{"compound": "K₂AcBiS₄", "space_group": "P2/m, #10", "method": "r²SCAN+rVV10", "mean Bader basin volume V_Bader of K [Å³]": 21.4, "mean Bader basin volume V_Bader of Bi [Å³]": 23.0, "mean Bader basin volume V_Bader of Ac [Å³]": 24.6, "mean Bader basin volume V_Bader of S [Å³]": 34.9}
{"compound": "SnGeO₄", "space_group": "I4̄m2, #119", "system": "(001) in-plane biaxial strain of +1%", "method": "rigid-ion Morse (force field)", "strain energy [meV/atom]": 2.529, "avg. in-plane stress (+ = tension) [GPa]": 3.431}
{"compound": "LiSrAs", "space_group": "Pnma", "system": "electrons", "method": "r²SCAN + SOC", "largest ratio of power factor to scattering time at 300 K [×10¹⁰ W/(m K² s)]": 11, "largest ratio of power factor to scattering time at 600 K [×10¹⁰ W/(m K² s)]": 33, "largest ratio of power factor to scattering time at 900 K [×10¹⁰ W/(m K² s)]": 57}
{"compound": "YbHgSn", "space_group": "P6₃mc, #186", "method": "r2SCAN", "ytterbium 5d density of states at the Fermi energy per eV per ytterbium atom": 0.19, "ytterbium 4f density of states at the Fermi energy per eV per ytterbium atom": 0.21, "mercury 5d density of states at the Fermi energy per eV per mercury atom": 0.016, "tin 5s density of states at the Fermi energy per eV per tin atom": 0.014, "tin 5p density of states at the Fermi energy per eV per tin atom": 0.14}
{"compound": "InGaCl₄", "space_group": "Pnma, #62", "method": "r²SCAN+rVV10", "Ga–Cl nearest-neighbor distance [angstrom]": 2.17, "In–Cl nearest-neighbor distance [angstrom]": 3.12}
{"compound": "Cs₂CeAg₂Te₄", "space_group": "C2/m, #12", "method": "r²SCAN+rVV10 shifted to the HSE06 gap", "refractive index n for 589 nm light polarised nearly normal to the b–c plane": 2.94, "index of refraction at 589 nm for light polarized 6° from the c-axis": 2.78, "real part of the refractive index for E ∥ b at 589 nm": 2.96}
{"compound": "PdPt₉Zn₂", "space_group": "P4/mmm, #123", "method": "r2SCAN", "density of states at the Fermi level with spin-orbit coupling [per eV per atom]": 0.84}
{"compound": "Rb₂Sc₂TiS₆", "space_group": "C2/m, #12", "method": "r²SCAN+rVV10", "calculated smallest direct band-gap energy Eg,dir [eV]": 1.46}